K$_{5}$AsS$_{4}$F$_{2}$ [Amm2, #38] by r2SCAN with spin–orbit coupling → band gap E$_{g}$ including spin-orbit coupling (r2SCAN) 2.36 eV
BaY$_{2}$PdO$_{5}$ [P4/mbm, #127], 600 K by r2SCAN → lattice thermal conductivity (k$_{L}$) 1.9 W/(m·K), lattice thermal conductivity without isotope scattering 1.9 W/(m·K), polycrystalline lattice thermal conductivity (100 nm grain size) 1.8 W/(m·K), lattice thermal diffusivity 0.67 mm²/s, isochoric heat capacity Cv 2.83 MJ/(m³ K), anharmonic phonon linewidth as a percentage of phonon frequency (weighted by heat capacity) 7.2
CsTl$_{2}$NpCl$_{6}$ [P2$_{1}$/c, #14] by r2SCAN+U → spin splitting between the valence band edges 1.53 eV, opposite-spin CBM relative to the overall CBM 0.21 eV
Ba2FePtN [P4/mmm], at 4 GPa by optB88-vdW → net spin moment 0.00 μB per atom
K2Pb2O3 [I213] by r2SCAN, over all directions → CBM effective mass 0.48 m0
Mg$_{2}$Rh$_{4}$Zn$_{2}$B [I4/mmm, #139] by r2SCAN → real part of the relative permittivity at 633 nm -5.0, imaginary part of the dielectric constant at a wavelength of 633 nm 12
33R-SiC [R3m] by r2SCAN → elastic constant C$_{11}$ 524 GPa, elastic constant C$_{12}$ 110 GPa, elastic constant C$_{13}$ 51.5 GPa, elastic constant C$_{33}$ 575 GPa, elastic constant C$_{44}$ 174 GPa, elastic constant C$_{14}$ 5.0 GPa
Sr$_{3}$Co$_{2}$O$_{5}$Cl$_{2}$ [Imm2, #44] by r2SCAN+U → hydrostatic pressure coefficient of the energy gap 6.9 meV/GPa, computed derivative of the band gap with respect to ln V -0.43 eV, computed volume deformation potential of the minimum direct band gap -0.18 eV, normalized volume derivative of the magnetic moment, (V/M)(dM/dV) 0.08, bulk modulus 62.4 GPa
CaCuVO4 [Cmcm] by r2SCAN → D$_{calc}$ 4.05 g/cc, energy above the convex hull of competing phases 49 meV atom⁻¹, cohesive energy (E$_{coh}$) 5.56 eV per atom
CoPdF6 [R-3] by r2SCAN+U → valence-band hole effective mass within the ab plane 9.5 m0, hole mass parallel to the c-axis 3.8 m0
ScPdAs [P-62m] by r2SCAN → imaginary part of the interband dielectric function at 0.5 eV 18, imaginary part of the interband dielectric function at 0.75 eV 13, imaginary part of the interband dielectric function at 1 eV 14, imaginary part of the interband dielectric function at 1.25 eV 18, imaginary part of the interband dielectric function at 1.5 eV 21, imaginary part of the interband dielectric function at 2 eV 17
Ca(OH)Cl [P6$_{3}$mc, #186], interstitial O by r2SCAN with HSE06 band edges (remark: further charges may be stable) → zero-phonon line for hole capture in charge state -2 3.59 eV, relaxation energy for hole capture in charge state -2 1.53 eV, average phonon energy ⟨ħω⟩ for hole trapping at a defect of charge -2 42 meV, S (Huang–Rhys, lower bound) for h⁺ capture at q = -2 36.4, emission peak energy for radiative hole capture in charge state -2 2.06 eV